DFT results

Crystal  Space group  Theory  Result
monoclinic PtCaBaAs2  C2/m  r2SCAN  cell volume (20 atoms) 543.4 Å³; volume per atom 27.17 Å³
orthorhombic AlP3N4  Pmm2  PBE+D3(BJ)  cell volume (8 atoms) 90.70 Å³
orthorhombic PtSi  -  r2SCAN  cell volume 120.6 Å³; number of formula units Z 4
hexagonal CaKCO3F  P-6m2  revPBE+D3(BJ)  cell volume 102.8 Å³; number of formula units Z 1
C14 Laves phase Cr2Ti  -  CHGNet 0.3.0 (machine-learned potential)  cell volume 162.1 Å³; number of formula units Z 4; volume per atom 13.51 Å³
monoclinic HgZnCd4S6  Cm  vdW-DF3-opt2  cell volume 587.6 Å³; number of atoms in the cell 24
triclinic Cd8Hg3AgSe12  P1  r²SCAN+rVV10  cell volume (24 atoms) 679.0 Å³
orthorhombic GeSb2Se2Te2  F222  PBE  cell volume (28 atoms) 841.2 Å³; volume per atom 30.04 Å³
orthorhombic Nb2V2CN3  Pmm2  r2SCAN  cell volume 79.02 Å³; number of atoms in the cell 8; volume per atom 9.877 Å³
monoclinic AuNi3Hf4  Pm  r2SCAN  cell volume (8 atoms) 136.3 Å³
cubic GaTc2Mo  Fm-3m  PBEsol  cell volume (16 atoms) 228.8 Å³
tetragonal Ga2MnZr2  P4/mbm  r2SCAN  cell volume (10 atoms) 184.2 Å³
monoclinic In3AlGaBP6  Cm  HSE06  cell volume 506.5 Å³; number of formula units Z 2; volume per atom 21.10 Å³
monoclinic Ga2Au8Sb  C2/m  PBEsol  cell volume (22 atoms) 391.1 Å³; volume per atom 17.78 Å³
TiN  -  BLYP  cell volume 79.40 Å³; number of atoms in the cell 8
tetragonal W4VSi3  I4/mcm  PET-OMAD-S (machine-learned potential)  cell volume 443.0 Å³; number of formula units Z 4; volume per atom 13.84 Å³
orthorhombic PdLi2O2  Immm  PBE  cell volume (Z = 2) 106.3 Å³
rhombohedral SbRhF6  R-3  HSE06  cell volume (hexagonal axes, Z = 3) 390.2 Å³
monoclinic AgCoAs4  P21/c  vdW-DF-cx  cell volume 215.2 Å³; number of formula units Z 2
monoclinic TiPbO3  C2/m  r²SCAN+rVV10  cell volume (Z = 4) 306.4 Å³
tetragonal TaSiC2  P-4m2  PBEsol  cell volume 49.03 Å³; number of formula units Z 1
monoclinic ordered Mg0.625Zn0.375S  Pm  PET-OMAD-S (machine-learned potential)  cell volume (16 atoms) 340.2 Å³
tetragonal CoTiZr4  P4/mcc  r2SCAN  cell volume 241.6 Å³; number of formula units Z 2
3R graphite (C)  -  vdW-DF-C09  cell volume (hexagonal axes) 51.13 Å³; number of atoms in the cell 6
hexagonal SnPtLa  P-62m  r²SCAN+rVV10  cell volume (Z = 3) 212.2 Å³; volume per atom 23.58 Å³
monoclinic Al3GaIn3N7  Cm  PET-MAD-S 1.6 (machine-learned potential)  cell volume 352.2 Å³; number of formula units Z 2
orthorhombic WHfO5  Pmn21  r2SCAN  cell volume 199.3 Å³; number of formula units Z 2; volume per atom 14.24 Å³
orthorhombic ReTi2V9  Cmmm  HSE03  cell volume (24 atoms) 330.4 Å³
rhombohedral ZnBe3STe3  R3m  HSE06  cell volume (hexagonal axes, Z = 3) 520.1 Å³; volume per atom 21.67 Å³
monoclinic Mg2P2O7  P21/c  r2SCAN  cell volume 232.3 Å³; number of atoms in the cell 22
monoclinic Mg3S2Se  Cc  SCAN+rVV10  cell volume 562.7 Å³; number of formula units Z 4
monoclinic Tl3K2CsI6  Cm  SG4  cell volume (Z = 2) 1078 Å³